First-principles data

* N3 Nb1 Sr2 (C2/c, No. 15), +2% biaxial strain in the (001) plane: r²SCAN (remark: doubtful) harmonic mean of the directional hole effective masses 2.327 m0
* As2 Au1 Ti6 (P-62m, No. 189): r²SCAN σ_abs/V for a small spherical nanoparticle in water at λ = 400–700 nm 14 μm²/μm³, σ_abs/V for a small spherical nanoparticle in water at λ = 700–1350 nm 3.8 μm²/μm³
* In1 S3 Sc1 (Cmc21, No. 36), Zr_{Sc}: r²SCAN+rVV10 with HSE06 band edges E_ZPL (hole capture, initial charge 0) 1.96 eV, d_FC (hole capture, initial charge state 0) 0.23 eV, average vibrational quantum for hole capture by a center of charge 0 35 meV, lower-bound estimate of the Huang–Rhys parameter S for hole trapping in charge state 0 6.6, classical hole capture barrier from the configuration coordinate diagram (initial charge 0) 3.19 eV, peak emission energy E_em for hole capture at charge 0 (if radiative) 1.73 eV
* Bi1 Ti1 V1 (I4/mmm, No. 139): r²SCAN+rVV10 area-normalized exfoliation energy 24.3 meV Å⁻², energy cost per atom of exfoliating a layer 46 meV per atom, exfoliation energy E_exf referenced to a more stable stacking sequence 33.0 meV Å⁻², single-layer electronic density of states at the Fermi energy 0.64 per eV per atom, monolayer WF 4.15 eV
* As2 S1 Te2 (R-3m, No. 166): r²SCAN+rVV10 high-frequency edge of the phonon DOS 259 cm^-1, frequency of the highest longitudinal optical (LO) mode at the Γ point 255 cm^-1, arithmetic mean of the phonon frequencies 122 cm^-1, T_D derived from the average phonon frequency 235 K, width of the widest forbidden frequency range between phonon bands 0 cm^-1, zero-point vibrational energy 22.8 meV per atom
* BaMgAsF (P4/nmm), electrons: r²SCAN+SOC maximum S²σ/τ at 300 K 2.9 ×10¹⁰ W/(m K² s), maximum S²σ/τ at 600 K 8.3 ×10¹⁰ W/(m K² s), maximum S²σ/τ at 900 K 19 ×10¹⁰ W/(m K² s)
* Ba4 Ga4 Pd1 (P42/nmc, No. 137): r²SCAN closest Ga–Ga contact distance 2.71 angstrom, d_NN(Pd–Ga) 2.77 angstrom, d_NN(Ba–Pd) 2.97 angstrom
* film of Ba3GeO (010) [Pnma] on Cs2ZrCl6 (100) [Fm-3m]: r²SCAN+rVV10 ideal work of separation (W_sep) 0.73 J/m², shortest interatomic distance across the interface 2.76 angstrom, interface dipole potential 0.46 eV
* VH2 (vanadium dihydride) (I4/mmm, No. 139), (1 1 0) surface, terminated by a half-occupied layer of V over 2 H: r²SCAN surface relaxation Δz of the outer V atoms (relative to the slab center, outward positive) -0.71 angstrom
* Cl2 Cr1 F1 Ga1 (P4/mmm, No. 123): r²SCAN+U calculated smallest direct gap 1.86 eV
* Ba4 Cu6 La2 O13 (Fmmm, No. 69): r²SCAN energy above the convex hull 2 meV per atom, cohesive energy 5.12 eV atom⁻¹, ρ 6.43 g/cm³
* Cu6 Fe1 O8 (Fm-3m, No. 225): r²SCAN+U N_3d(E_F) of Cu in states/(eV·Cu atom) 0.008, N_3d(E_F) of Fe in states/(eV·Fe atom) 0.003, N_2p(E_F) of O in states/(eV·O atom) 0.012
* SnSb2Te4 (R-3m): r²SCAN+rVV10 average Bader charge of Sn 0.69 e, average Bader charge of Sb 0.60 e, average Bader charge of Te -0.47 e
* Ta1 Ti2 W2 (I4/mmm, No. 139): PBEsol+SOC N(E) within ~0.2 eV of E_F 1.314 states/eV per atom
* Ca1 O4 Zn3 (Cm, No. 8), N_{O}, site 2a at 0.31 0 0.29: r²SCAN with HSE06 band edges (remark: further charges may be stable) E_ZPL (hole capture, initial charge -1) 1.77 eV, d_FC (hole capture, initial charge state -1) 0.54 eV, average vibrational quantum for hole capture by a center of charge -1 40 meV, lower-bound estimate of the Huang–Rhys parameter S for hole trapping in charge state -1 13.5
* strontium vanadate chlorapatite (Sr5V3O12Cl): r²SCAN vibrational free energy at 50 K 62 meV per atom, vibrational free energy at 100 K 59 meV per atom, vibrational free energy at 200 K 46 meV per atom, vibrational free energy at 298 K 25 meV per atom, vibrational free energy at 600 K -77 meV per atom, vibrational free energy at 1000 K -267 meV per atom
* Co1 Fe1 Si2 Y2 (P-4m2, No. 115): r²SCAN B_0 92 GPa
* Cs1 Na2 O4 P1 (I-42m, No. 121): PET-MAD-S 1.6 (machine-learned potential) isotropic shear modulus μ (Hill approximation) 18.86 GPa, VRH-averaged elastic modulus E 50.32 GPa, second-order elastic constant C11 92.30 GPa, second-order elastic constant C12 41.43 GPa, second-order elastic constant C13 30.89 GPa, second-order elastic constant C33 71.05 GPa
* Na3PrPm2S6 (C2/m): HSE06 (remark: 4f levels left out) calculated smallest direct gap 3.37 eV
* B3 beryllium telluride: r²SCAN energy above the convex hull 0.0 meV per atom, cohesive energy 3.50 eV atom⁻¹, ρ 5.01 g/cm³, spin-orbit-corrected formation energy per atom -0.454 eV atom⁻¹ [measured: cohesive energy 661 kJ/mol, or 3.43 eV per atom (heats of formation), density 5.09 g/cm³]
* Ag1 P1 Pd5 (P4/mmm, No. 123): r²SCAN C11 222 GPa, C12 159 GPa, C13 124 GPa, C33 235 GPa, C44 40.9 GPa, C66 90.1 GPa
* Li3Tl (Fm-3m), at 4.5 GPa: rVV10 wavenumber of the lowest-lying optical phonon at the Brillouin zone centre (negative if imaginary) 219.7 cm^-1
* Mo3 Te3 Tl1 (P63/m, No. 176), electron carriers: HSE06+SOC maximum S²σ/τ at 300 K 3.5 ×10¹⁰ W/(m K² s), maximum S²σ/τ at 600 K 4.5 ×10¹⁰ W/(m K² s), maximum S²σ/τ at 900 K 4.1 ×10¹⁰ W/(m K² s)
* F10 Hg4 Pb1 (I4/m, No. 87): r²SCAN asymmetry parameter η of the Pb EFG tensor 0.00
* Ga1 Hf3 Pd12 (P4/mmm, No. 123): r²SCAN color coordinate L* 82, color coordinate a* -4, b* (CIELAB color) -1, CIELAB chroma 4
* Os1 P2 Ru1 Sr1 (I-4m2, No. 119): r²SCAN reflectivity at 450 nm 40 %, reflectivity at 550 nm 37 %, reflectivity at 633 nm 44 %, reflectivity at 650 nm 45 %
* Bi1 Mg2 O6 Sc1 (R3, No. 146), electron carriers: HSE06+SOC Seebeck coefficient S at T = 300 K and doping concentration 1e+18 cm⁻³ -424 uV/K, Seebeck coefficient S at T = 300 K and doping concentration 1e+19 cm⁻³ -232 uV/K, Seebeck coefficient S at T = 300 K and doping concentration 1e+20 cm⁻³ -81 uV/K, Seebeck coefficient S at T = 300 K and doping concentration 1e+21 cm⁻³ -27 uV/K
* Sb3 Te1 Y4 (Pmmm, No. 47): PBEsol ρ 6.18 g/cm³, E_hull (compound itself excluded from the hull) 1 meV per atom, N(E_F) 0.25 per eV per atom
* Bi2S3 (100) [Pnma] with a Pt (100) [Fm-3m] overlayer, lattice match 2: r²SCAN+rVV10 with HSE06 band edges (remark: this method failed a lab check: a barrier's change between two metals on one substrate) barrier height Φ_Bn 0.299 eV, barrier height Φ_Bp 1.33 eV
* Ir1 O8 Ru3 (Immm, No. 71): r²SCAN (remark: without LO-TO splitting) top zone-centre optical mode 706 cm^-1
* melt-quenched amorphous Zn0.56Ge0.3Sn0.14O1.44: r²SCAN+rVV10 (remark: a learned potential made the glass) average Z*(Ge) 3.43 e, average Z*(O) -1.94 e, average Z*(Sn) 3.89 e, average Z*(Zn) 2.18 e
* spinel CuIn5S8: r²SCAN shifted to the HSE06 gap direct absorption coefficient at 589 nm 1.3 per μm, ideal solar cell efficiency for a 0.5 μm thick absorber with direct absorption only 20.8 %